Computed values

Within r²SCAN+rVV10, Sr₃LaTe₄ in #65 is found to have a formation energy per atom of -1.96 eV/atom.